Crystal & Space group & Functional & Cell volume [Å³] & Number of atoms in the cell \\
\hline
trigonal Mn$_{3}$FeGaS$_{6}$ & P3m1 & r²SCAN & 212.4 & 11 \\